{"formula": "CdS", "sg": "#156", "xc": "PET-OMat-S (machine-learned potential)", "unit cell volume (16 atoms) [Å³]": 418.5}
{"formula": "VCrGaC", "sg": "#164", "xc": "DFT (r2SCAN)", "unit cell volume [Å³]": 90.85, "number of atoms in the cell": 8}
{"formula": "wurtzite CdO", "xc": "DFT-LDA", "cell volume V [Å³]": 63.27, "number of formula units Z": 2}
{"formula": "Gd3In5O12", "sg": "#230", "xc": "DFT (r2SCAN)", "unit cell volume [Å³]": 2243, "number of formula units Z": 8, "volume per atom [Å³]": 14.02}
{"formula": "thenardite-type Cd2SiO4", "xc": "r2SCAN+D4", "volume of the unit cell (56 atoms) [Å³]": 693.8, "volume per atom [Å³]": 12.39}
{"formula": "LaCd2", "sg": "P6/mmm", "xc": "DFT-LDA", "cell volume V (3 atoms) [Å³]": 73.22, "volume per atom [Å³]": 24.41}
{"formula": "In4GaSb2As3", "sg": "#8", "xc": "DFT (r2SCAN)", "cell volume V [Å³]": 596.6, "number of formula units Z": 2, "volume per atom [Å³]": 29.83}
{"formula": "TaW2", "sg": "P63/mmc", "xc": "hybrid DFT (HSE06)", "unit cell volume [Å³]": 207.1, "number of atoms in the cell": 12}